Calculated properties

With DFT-r2SCAN, we obtain for TiMoGe4 (F222) a volume of the conventional unit cell (24 atoms) of 371.8 Å³ and a volume per atom of 15.49 Å³. Calculations on FeCo3PtAl3 (R-3m) with DFT-r2SCAN yield a volume of the conventional unit cell (hexagonal axes) of 295.0 Å³, a number of atoms in the cell of 24 and a volume per atom of 12.29 Å³. With DFT-PBEsol, we obtain for MgSc2ZrN4 (I-42m) a volume of the conventional unit cell (16 atoms) of 227.0 Å³. Calculations on Hg2SSe (P3m1) with DFT-PBEsol yield a volume of the conventional unit cell of 325.9 Å³ and a number of formula units Z of 3. With DFT-r2SCAN, we obtain for chalcopyrite BeSnP2 a volume of the conventional unit cell (Z = 4) of 318.4 Å³. Calculations on Ni3Pb2S2 (R-3m) with SevenNet-l3i5 (machine-learned potential) yield a volume of the conventional unit cell (hexagonal axes) of 383.2 Å³ and a number of formula units Z of 3. Calculations on ordered MgSe0.5Te0.5 (P3m1) with rMS-RPBEl yield a volume of the conventional unit cell (4 atoms) of 123.9 Å³. With TM, we obtain for Be3CdSe2Te2 (C2) a volume of the conventional unit cell (16 atoms) of 350.0 Å³. With DFT-r2SCAN, we obtain for Mn3Fe7B10 (Pccn) a volume of the conventional unit cell (80 atoms) of 674.4 Å³. With DFT-r2SCAN, we obtain for NaBiCr2O8 (I-4m2) a volume of the conventional unit cell (24 atoms) of 330.7 Å³. Calculations on L10 NiFe (P4/mmm) with DFT-PBEsol yield a volume of the conventional unit cell (Z = 1) of 21.52 Å³. Calculations on RuPC (Pmm2) with MACE-MPA-0 (machine-learned potential) yield a volume of the conventional unit cell of 68.05 Å³ and a number of atoms in the cell of 6. With SevenNet-0 (machine-learned potential), we obtain for ZrNiSn (zirconium nickel tin) (P-62m) a volume of the conventional unit cell of 162.4 Å³ and a number of formula units Z of 3. Calculations on CaPbCdO2Br2 (Cm) with vdW-DF-C09 yield a volume of the conventional unit cell (Z = 2) of 297.6 Å³. With r2SCAN+rVV10, we obtain for CrZr2AsSe4 (R-3m) a volume of the conventional unit cell (hexagonal axes, 24 atoms) of 567.4 Å³. Calculations on Ac2NiMnO6 (R-3) with PBE+U yield a volume of the conventional unit cell (hexagonal axes, Z = 3) of 377.1 Å³ and a volume per atom of 12.57 Å³. With r2SCAN+rVV10, we obtain for β-LuAlB4 a volume of the conventional unit cell of 233.3 Å³ and a number of formula units Z of 4. Calculations on MnIn (Pm-3m) with DFT-PBEsol (remark: not the ground state) yield a volume of the conventional unit cell of 34.19 Å³ and a number of formula units Z of 1. With r2SCAN+rVV10, we obtain for NaRhS2 (R-3m) a volume of the conventional unit cell (hexagonal axes, 12 atoms) of 208.0 Å³ and a volume per atom of 17.33 Å³. With DFT-PBE, we obtain for Al4C2Ge (R3m) a volume of the conventional unit cell (hexagonal axes) of 306.5 Å³ and a number of atoms in the cell of 21. Calculations on CaIn4Zn2 (I4/mmm) with DFT-HSE06 yield a volume of the conventional unit cell of 334.8 Å³, a number of formula units Z of 2 and a volume per atom of 23.92 Å³. With PET-OMAD-S (machine-learned potential), we obtain for CdPtIn (F-43m) a volume of the conventional unit cell of 256.9 Å³ and a number of formula units Z of 4. Calculations on schafarzikite (FeSb2O4) with DFT-HSE06 yield a volume of the conventional unit cell of 449.4 Å³ and a number of formula units Z of 4. With PET-OMat-S (machine-learned potential), we obtain for La4AgPdSn8 (Cm) a volume of the conventional unit cell (28 atoms) of 781.3 Å³.